Calculated properties

According to r2SCAN meta-GGA, TiAuAl in I4mm, no. 107 has a mass density of 9.31 g/cc, an energy relative to the most stable decomposition products of 94 meV atom⁻¹, a cohesive energy (E_coh) of 4.36 eV per atom and a density of states at the Fermi level of 0.49 per eV per atom.

According to phonons at Γ and the response to a field (r2SCAN+rVV10), tin(II) sulfide (SnS) in P213, no. 198 (temperature: 300, carriers: holes, doping: 19) has a static dielectric constant used in AMSET of 20.0 and an effective polar phonon frequency in energy units of 31 meV.

According to r2SCAN meta-GGA, ScCoRuP2 in I-4m2, no. 119 has a ħω_p (intraband, unscreened) of 4.21 eV, a lowest unscreened intraband plasma energy over electric-field directions of 3.65 eV, an energy of the lowest plasmon mode of 21.69 eV, a solar-weighted absorptance of an optically thick sample of 46 %, a VLT (10 nm film) of 28 % and a width of the hyperbolic region of 0.00 eV.

According to evGW0, NbSe2Cl2 in P-1, no. 2 has a calculated band-gap energy of 2.34 eV.

At the r2SCAN+rVV10 level, K3Pu2ZrTe6 in C2/m, no. 12 shows a largest local spin moment inside an integration sphere of 5.11 Bohr magnetons.

According to r2SCAN+rVV10, Na2InSbCl6 in R3, no. 146 has a Cl 3p orbital occupancy per atom of 5.5 and a DOS-weighted average of E − E_VBM over occupied Cl 3p states of -2.80 eV.

At the r2SCAN meta-GGA level, Ba2NdCu3O6 in P4/mmm, no. 123 shows a C11 of 220 GPa, a C12 of 102 GPa, a C13 of 54.3 GPa, a C33 of 128 GPa, a C44 of 27.5 GPa and a C66 of 80.0 GPa.

According to r2SCAN meta-GGA, Y2CoCuGe4 in Amm2, no. 38 has a mean net atomic charge of Y from Bader analysis of 1.71 e, a mean net atomic charge of Co from Bader analysis of -0.55 e, a mean net atomic charge of Cu from Bader analysis of -0.45 e and a mean net atomic charge of Ge from Bader analysis of -0.60 e.

According to r2SCAN + SOC, Mn2Ni in I41/amd, no. 141 has an orbital magnetic moment of nickel with spins along c of 0.009 Bohr magnetons and an orbital moment per Ni atom (M ∥ a) of 0.010 Bohr magnetons.

According to r2SCAN meta-GGA, Mn4Ni9Cd8 in P4/m has a largest local moment of 3.63 Bohr magnetons, a magnetization of 0.67 T, a modulus of the electron spin polarization P(EF) of 18 % and an energy of the lowest non-ferromagnetic order relative to the ferromagnetic state of 4.6 meV per magnetic atom.

According to r2SCAN meta-GGA, TiNi2Ga2 in Pmmn, no. 59 has a CIELAB lightness L* of 76, a CIELAB red-green coordinate a* of 0.00, a CIELAB b* of -3 and a CIELAB chroma C* of 3.

At the r2SCAN meta-GGA level, Rb2Ag(CO3)2 in C2/m shows an O 2p orbital occupancy per atom of 4.8 and a DOS-weighted average of E − E_VBM over occupied O 2p states of -3.62 eV.

At the r2SCAN+U level, lithium chromate(V) (Li3CrO4) in P212121, no. 19 shows a C11 of 82.0 GPa, a C12 of 47.7 GPa, a C13 of 44.0 GPa, a C22 of 116 GPa, a C23 of 61.6 GPa and a C33 of 114 GPa.

According to DFT (PBEsol), Pb2CdHgSe4 in I-42m (remark: doubtful: the cell is unstable against strain in DFT) has a second-order elastic constant C11 of 44.04 GPa, a second-order elastic constant C12 of 38.27 GPa, a second-order elastic constant C13 of 39.75 GPa, a second-order elastic constant C33 of 53.37 GPa and a second-order elastic constant C44 of -22.90 GPa.

At the DFT (PBEsol) level, Mn2OsSi in Pmmm, no. 47 ((100) biaxial strain, ε∥ = +2.4%, ε⊥ = 0) (remark: doubtful) shows a wavenumber of the lowest-lying optical phonon at the Brillouin zone centre (negative if imaginary) of 118.5 cm-1.

According to r2SCAN meta-GGA, Sr2Os2O7 in Fd-3m, no. 227 has a ΔEf of -1.93 eV per atom.

At the r2SCAN meta-GGA level, Ti2NiIrCu2Al2 in P-4m2, no. 115 shows a modulus of elasticity in shear of 62.5 GPa, a Young's modulus (Y) of 168 GPa, a transverse contraction ratio of 0.34, a mass density of 8.16 g/cc, a bulk modulus B of 179 GPa and a universal anisotropy factor AU of 2.1.

At the r2SCAN meta-GGA level, La2AlGe in P21/m, no. 11 shows a Ge 4s orbital occupancy per atom of 1.3, an occupied Ge 4s band center relative to the Fermi level of -8.35 eV, a Ge 4p orbital occupancy per atom of 2.9 and an occupied Ge 4p band center relative to the Fermi level of -2.15 eV.

At the r2SCAN+rVV10 level, Ag3GeTe4 in I-42m shows a bare plasma frequency ωpl of 2.68 eV, a root-mean-square Fermi velocity of 3.77 ×10⁵ m/s, a λ × ρ0 of 28.2 ×10⁻¹⁶ Ω m², a min. plasma freq. of 2.63 eV, a maximum Drude plasma frequency of 2.71 eV and a ρλ along the most favorable axis of 26.8 ×10⁻¹⁶ Ω m².

According to vdW-DF, Ti3GaC in Pm-3m has a mean density of states in a window of roughly ±0.2 eV centred on EF of 0.682 states/eV per atom.

According to HSE06 hybrid DFT, ordered Ba0.5Sr1.5MgAs2 in Cm, no. 8 (uniaxial strain ∥ [001]: +1.5%, transverse dimensions constant) has a calculated minimum direct energy gap of 1.616 eV.

According to HSE06 hybrid DFT, Si2GeC in Cm, no. 8 has a V/N of 15.8 Å3/atom.

According to r2SCAN+rVV10, Si-Al-O-N glass (cation ratio Si:Al = 61:39, N/(N+O) = 0.42) (remark: a learned potential made the glass) has a ρ of 2.88 g/cc.

According to r2SCAN+rVV10, Sm(OH)2Br in P21/m (remark: 4f levels left out) has a ΔE_hull of 0.0 meV atom⁻¹ and a mass density of 5.70 g/cc.

At the HSE06 hybrid DFT level, interstitial Al in InAlP2 in P-4m2 shows a ZPL energy for electron capture by the +3 charge state of 1.23 eV, a lattice relaxation energy for electron capture by the +3 charge state of 0.07 eV, an emission peak energy for radiative electron capture in charge state +3 of 1.16 eV and an emission linewidth at room temperature for electron capture by the +3 charge state of 0.14 eV.

At the r2SCAN meta-GGA level, Ca6Ag5Sb in Immm, no. 71 shows a mean net atomic charge of Ca from Bader analysis of 1.35 e, a mean net atomic charge of Ag from Bader analysis of -1.26 e and a mean net atomic charge of Sb from Bader analysis of -1.81 e.

At the r2SCAN+U level, ZnMo2O4 in P1, no. 1 shows a net magnetic moment μ of 0.00 Bohr magnetons per atom.

At the r2SCAN meta-GGA level, WFe22B6 in F-43m, no. 216 shows a V/N of 10.4 Å3/atom.

At the r2SCAN meta-GGA level, LaRhPtIn in P-6m2, no. 187 shows an imaginary part of the dielectric constant due to interband transitions at 0.5 eV of 69, an imaginary part of the dielectric constant due to interband transitions at 0.75 eV of 62, an imaginary part of the dielectric constant due to interband transitions at 1 eV of 37, an imaginary part of the dielectric constant due to interband transitions at 1.25 eV of 25, an imaginary part of the dielectric constant due to interband transitions at 1.5 eV of 18 and an imaginary part of the dielectric constant due to interband transitions at 2 eV of 16.

At the r2SCAN meta-GGA level, Sc3Ga3Al2 in Cmcm, no. 63 shows a bare plasma frequency ωpl of 2.79 eV, a root-mean-square Fermi velocity of 2.94 ×10⁵ m/s, a λ × ρ0 of 20.1 ×10⁻¹⁶ Ω m², a min. plasma freq. of 2.52 eV, a maximum Drude plasma frequency of 3.21 eV and a ρλ along the most favorable axis of 15.8 ×10⁻¹⁶ Ω m².

At the HSE06 hybrid DFT level, Sr2YS3 in P-3m1, no. 164 shows a mean density of states in a window of roughly ±0.2 eV centred on EF of 0.221 states/eV per atom.

At the r2SCAN meta-GGA level, the 121Sb Mössbauer spectrum of Hf4SiC2Sb in P-6m2 shows a Sb isomer shift relative to InSb of 0.49 mm/s, a nuclear quadrupole coupling constant of antimony of 8.22 mm/s, an electric field gradient (EFG) Vzz at antimony nuclei of -18.7 ×10²¹ V/m² and an asymmetry parameter of the electric field gradient at Sb of 0.00.